Computed values

Calculations on CaThNb2O8 (C2) with hybrid DFT (HSE06) yield a calculated band gap of 5.33 eV. With PBEsol+DMFT, we obtain for intermetallic FeCuGa$_{2}$ (P4/mmm) (uniaxial strain ∥ [001]: -2.4%) a largest lasting moment of a d shell in the paramagnet of 1.012 μB, a largest instantaneous moment of a d shell of 1.905 μB and a mass enhancement of the quasiparticles of 2.541. With DFT (r2SCAN), we obtain for ZrTa5Nb6 (Immm) a wavelength (dip in reflectance) of 550 nm and a reflectance (dip in reflectance) of 43 %. Calculations on CH$_{3}$ON$_{5}$ (Cc) with r2SCAN + SOC yield a valence spin splitting of 0.00 meV and a conduction spin splitting of 0.00 meV. With r2SCAN with HSE06 band edges, we obtain for the interface between Ti$_{2}$N and SiGe (110) (remark: this method failed its lab check) an electron barrier of 0.55 eV and a hole barrier of 0.48 eV. With DFT (r2SCAN), we obtain for AgRhPuO$_{6}$ (silver rhodium plutonium oxide) (C2/c) a mean Bader basin volume (Ag) of 15.6 Å³, a mean Bader basin volume (Rh) of 11.2 Å³, a mean Bader basin volume (Pu) of 13.4 Å³ and a mean Bader basin volume (O) of 12.6 Å³. Calculations on neutral Se on the Te site (site 4 of 4) in Se2 Ta1 Te2 W1 (P3m1) (36 atoms/cell) with HISS yield a density of states within about 0.4 eV of the Fermi level of 0.317 states/eV per atom. With hybrid DFT (HSE06), we obtain for YAg$_{2}$O$_{4}$ (yttrium silver oxide) (C2/c) a calculated band gap of 1.62 eV.